Computed values

[r²SCAN shifted to the HSE06 gap] Ca₂InF₇ (No. 14): E_onset (direct absorption, α = 1/μm) = 7.65 eV, theoretical onset–gap separation (E_onset − E_gap) = 0.08 eV, E_onset (direct absorption, α = 10/μm) = 8.33 eV, 589 nm absorption coefficient due to k-conserving transitions = 0.00 per μm, photovoltaic efficiency limit of a 0.5 μm film from direct optical transitions = 0.0 %
[PBE0] CaF2 (Fm-3m), La on Ca's site next to a vacancy of Ca: (0/−) level relative to the valence band maximum = 1.87 eV
[r²SCAN+U] MnCrGeF₆ (No. 9): Weiss temperature θ_W = -10 K
[GGA-PBEsol] CdZn₂S₃ (No. 156), under 1.5 GPa pressure (remark: without LO-TO splitting): highest phonon wavenumber at q = 0 (without LO–TO splitting) = 347 1/cm
[r²SCAN] LaSnBi(150) slab (No. 63): work function φ = 3.83 eV
[EAM (force field)] TaTi₅Co₂ (No. 115): lowest zone-centre optic mode frequency (negative when imaginary) = 58.54 1/cm
[r²SCAN shifted to the HSE06 gap] RbCuHgF₆ (No. 74): static index of refraction (electronic only) = 1.69, ε_∞ = 2.84, n(589 nm) = 1.75, long-wavelength refractive-index anisotropy = 0.033, double refraction for 589 nm light = 0.053, Abbe number (ν_d) = 13
[HSE06+SOC] BiInTe (No. 62), free carriers (electrons): thermoelectric power at 300 K and a carrier density of 1e+18 cm⁻³ = -366 μV K⁻¹, thermoelectric power at 300 K and a carrier density of 1e+19 cm⁻³ = -188 μV K⁻¹, thermoelectric power at 300 K and a carrier density of 1e+20 cm⁻³ = -77 μV K⁻¹, thermoelectric power at 300 K and a carrier density of 1e+21 cm⁻³ = -30 μV K⁻¹
[AM05] β-PtO2 (Pnnm), -4.5% uniaxial strain along [001]: theoretical E_g^dir = 0.872 eV
[r²SCANh] CaGe₄O₉ (No. 5): net magnetization = 0.00 Bohr magnetons per atom
[r²SCAN+U] CaYMn₂O₆ (No. 26): mean net atomic charge of Ca from Bader analysis = 1.60 e, mean net atomic charge of Y from Bader analysis = 2.25 e, mean net atomic charge of Mn from Bader analysis = 1.90 e, mean net atomic charge of O from Bader analysis = -1.28 e
[LDA] CaPd₇ (No. 225): ΔE_f = -0.29 eV atom⁻¹